Calculated properties

[r²SCAN+rVV10 with HSE06 band edges] tetragonal Ba3BrInSe4 (I4/mcm, #140), K dopant on a Ba site, 8h position, fractional coordinates 0.15, 0.65, 0 (remark: further charges may be stable): number of unpaired electrons in the +1 charge state = 0.00, number of unpaired electrons in the 0 charge state = 1, number of unpaired electrons in the -1 charge state = 0.00
[r²SCAN+rVV10 with HSE06 band edges] Se2S (C2), O on S's site: number of unpaired electrons in the 0 charge state = 0.00, number of unpaired electrons in the -1 charge state = 1, number of unpaired electrons in the -2 charge state = 0.00
[r²SCAN with HSE06 band edges] calcium ferrite-type O4Sc2Sr, missing Sr atom: number of unpaired electrons in the +1 charge state = 1, number of unpaired electrons in the 0 charge state = 0.00, number of unpaired electrons in the -1 charge state = 1, number of unpaired electrons in the -2 charge state = 0.00
[r²SCAN with HSE06 band edges] OI-HfO2, Nb dopant on a Hf site: number of unpaired electrons in the +1 charge state = 0.00, number of unpaired electrons in the 0 charge state = 1, number of unpaired electrons in the -1 charge state = 2
[r²SCAN with HSE06 band edges] monoclinic Ba3F3N (P21/m, #11), N interstitial: number of unpaired electrons in the +2 charge state = 1, number of unpaired electrons in the +1 charge state = 2, number of unpaired electrons in the 0 charge state = 1, number of unpaired electrons in the -1 charge state = 0.00
[r²SCAN with HSE06 band edges] triclinic N2OSrW (P1, #1), missing N atom, Wyck. 1a, frac. coords. 0.26 0.71 0.74 (remark: further charges may be stable): number of unpaired electrons in the +3 charge state = 0.00, number of unpaired electrons in the +2 charge state = 1, number of unpaired electrons in the +1 charge state = 0.00
[r²SCAN+rVV10 with HSE06 band edges] tetragonal Ba4Sb4Ti (P42/nmc, #137), Ta dopant on a Ti site (remark: further charges may be stable): number of unpaired electrons in the +1 charge state = 0.00, number of unpaired electrons in the 0 charge state = 1
[r²SCAN with HSE06 band edges] orthorhombic BaO5Si2 (Pnma, #62), Ba interstitial (remark: further charges may be stable): number of unpaired electrons in the +2 charge state = 0.00, number of unpaired electrons in the +1 charge state = 1
[r²SCAN+rVV10 with HSE06 band edges] stannite Ag2CdGeSe4, Ge on the Cd site: number of unpaired electrons in the +2 charge state = 0.00, number of unpaired electrons in the +1 charge state = 1, number of unpaired electrons in the 0 charge state = 0.00
[r²SCAN with HSE06 band edges] CsBa2Ta3O10 (P4/mmm), interstitial O: number of unpaired electrons in the +2 charge state = 2, number of unpaired electrons in the +1 charge state = 1, number of unpaired electrons in the 0 charge state = 0.00, number of unpaired electrons in the -2 charge state = 0.00
[r²SCAN+rVV10 with HSE06 band edges] orthorhombic BiSbSe3 (Pnma), interstitial Se (remark: further charges may be stable): number of unpaired electrons in the +4 charge state = 0.00, number of unpaired electrons in the +3 charge state = 1, number of unpaired electrons in the +2 charge state = 0.00, number of unpaired electrons in the 0 charge state = 0.00, number of unpaired electrons in the -2 charge state = 0.00
[r²SCAN with HSE06 band edges] Ca3AsN (Pnma), As vacancy (remark: further charges may be stable): number of unpaired electrons in the +2 charge state = 1, number of unpaired electrons in the +1 charge state = 0.00